ordered Zr₂.₅Ti₀.₅Pd₂ in P4/mmm, no. 123; r2SCAN meta-GGA; interband ε2 (3 eV): 8.7; interband ε2 (5 eV): 10
TiTaFe₂ in Fm3̄m, no. 225; r2SCAN meta-GGA; magnetisation: 0.22 T; spin polarisation at Fermi level: 59 %
Mn₃In₂F₈ in C2/m, no. 12; HSE06 hybrid DFT; sizes of the largest moments within atomic spheres (Mn): 4.26 μB
LiCaPaF₈ in I4̄, no. 82; DD-RSH-CAM with spin-orbit coupling; calculated band gap: 10.56 eV
Hf3TiC4 in Pmmm; r2SCAN meta-GGA; resistivity at 300 K: 16.5 μΩ cm
ordered CuGa₀.₅Al₀.₅S₂ in I4̄2m, no. 121, p-type carriers; r2SCAN+SOC; highest power factor over relaxation time (300 K): 10 ×10¹⁰ W/(m K² s); highest power factor over relaxation time (600 K): 37 ×10¹⁰ W/(m K² s); highest power factor over relaxation time (900 K): 58 ×10¹⁰ W/(m K² s)
Nb5SnGe2 in I4/mcm; r2SCAN meta-GGA; formation energy: -0.44 eV/atom
ordered In₀.₂₅Al₀.₇₅P₀.₅Sb₀.₂₅As₀.₂₅ in Amm2, no. 38; GFN1-xTB (tight binding); volume: 23.0 Å³/atom
Sc₄MgC₂Sb in P6̄m2, no. 187; r2SCAN meta-GGA; field gradient Vzz (Sb): -34.8 ×10²¹ V/m²; field gradient's asymmetry (Sb): 0.00; quadrupole coupling size (Sb): 457 MHz; highest NQR line (Sb): 137 MHz
VO₂ in Pnma, no. 62; r2SCAN+U; mean on site force constant (V): 531 N/m; mean on site force constant (O): 237 N/m
Mn₂HfF₈ in C2/m, no. 12; r2SCAN+U; mean spins with what they induce (Mn): 5 μB
ScRu₆Ge₆ in P6/mmm, no. 191; r2SCAN meta-GGA; magnetic moment: 0.00 μB/atom